DFT results

* Ta(110) [Im3̄m] grown on RbLaS₂(0001) [R3̄m]: r2SCAN+rVV10 shortest distance across 3.72 Å, interface dipole 2.45 eV